Calculated properties

formula & space group & system & functional & remark & result \\
\hline
rhombohedral Mg₄S₃O₅ & R3, no. 146 & - & r²SCAN+D3(BJ)-ATM & - & hole effective mass m_h* harmonically averaged over directions 1.949 m_e; highest Γ-point phonon frequency of the simulation cell 771.1 cm^-1; MgO₂–MgS₂ mixing energy (Pa3̄ endmembers as reference) 43.57 meV per atom \\
monoclinic TaNi₂TeSe₂ & P2₁/m, no. 11 & - & r²SCAN+rVV10 & metallic, and in good metals electrons carry most of the heat & bulk-to-shear modulus ratio 1.88; longitudinal sound velocity 2.85 km/s; S-wave velocity V_S 1.59 km/s; Debye-averaged speed of sound 1.77 km/s; Debye temperature 191 K; minimal lattice thermal conductivity (k_min) 0.44 W/m-K \\
trigonal Zr₆N & P3̄m1, no. 164 & (0001) surface & DFT (r2SCAN) & - & non-dissociative H₂O adsorption energy with the r2SCAN functional -0.86 eV \\
HfZr2Ni2Pd2As4 & Pm & - & DFT (r2SCAN) & - & N(E_F) 0.12 per eV per atom \\
orthorhombic Fr₂VAs₂ & Ibam, no. 72 & - & r²SCAN+rVV10 & - & maximum local spin magnetic moment μ_spin within a sphere 1.34 μB \\
GaPO4 & P21 & - & r²SCAN with spin–orbit coupling & - & energy separation of the spin-split valence bands 4 meV; spin splitting of the conduction band 0.00 meV \\
rhombohedral CdZn₃Se₃Te & R3m, no. 160 & - & DFT (LDA) & - & m_e* 0.07 m_e \\
tetragonal Cr₄Ni₁₅Ga & P4/mmm, no. 123 & - & DFT (r2SCAN) & - & chromium 3d density of states at the Fermi energy per eV per chromium atom 1.11; nickel 3d density of states at the Fermi energy per eV per nickel atom 0.98; gallium 4s density of states at the Fermi energy per eV per gallium atom 0.033; gallium 4p density of states at the Fermi energy per eV per gallium atom 0.13 \\
AcHBr2 & P63/mmc & - & r²SCAN+rVV10 & - & electron DOS mass m_de 0.97 m_e; electron effective density of states (Nc) at 300 K 2.4e+19 per cm³; energy separation between the two lowest conduction bands 0.00 eV; hole effective mass m_p* 3.9 m_e; valence band DOS mass 7.7 m_e; N_v at 300 K 5.4e+20 per cm³ \\
hexagonal ReMnB₄ & P6̄m2, no. 187 & - & DFT (r2SCAN) & - & bulk modulus K 283 GPa \\
orthorhombic NiIr₃ & Imm2, no. 44 & - & DFT (r2SCAN) & - & plasma frequency 5.87 eV; root-mean-square Fermi velocity 4.61 ×10⁵ m/s; ρλ 7.38 ×10⁻¹⁶ Ω m²; ω_p,min 4.76 eV; highest plasma frequency ω_p in any direction 6.93 eV; resistivity × MFP along the best axis 5.90 ×10⁻¹⁶ Ω m² \\
monoclinic Eu₃Al₂As₄ & C2/c, no. 15 & - & hybrid DFT (HSE06) & - & calculated smallest direct gap 0.84 eV \\